DFT (r2SCAN) predicts that hexagonal V2CrC3 in P-6m2, hexagonal has a net magnetic moment per f.u. of 1.61 μB. r²SCAN+rVV10 gives hexagonal NaGaSnP2 in P63mc, hexagonal a net magnetic moment per f.u. of 0.00 μB. LDA+U predicts that cubic TbB12 (terbium dodecaboride) in Fm-3m, cubic (remark: other calculations of this phase find no net moment) has a net magnetic moment per f.u. of 6.15 μB. DFT (r2SCAN) gives cubic Ta2WAu in Fm-3m, cubic a net magnetic moment per f.u. of 0.00 μB. DFT (r2SCAN) predicts that V3Ru4Ge in Pmmm has a net magnetic moment per f.u. of 2.23 μB. MGGAC gives Zn4NiMnGa2 in P4/mmm (remark: not the ground state) a net magnetic moment per f.u. of 4.25 μB. r²SCAN+rVV10 predicts that chalcopyrite copper indium diselenide in I-42d, tetragonal has a net magnetic moment per f.u. of 0.00 μB. r²SCAN+rVV10 gives hexagonal K3O in P63/mcm, hexagonal a net magnetic moment per f.u. of 0.00 μB.